First-principles data

formula  symmetry  method  DOS at the Fermi level (SOC included) [per eV per atom]  cohesive energy including spin-orbit coupling [eV atom⁻¹]
Rh6IrCu  P4/mmm  r²SCAN  1.29  5.21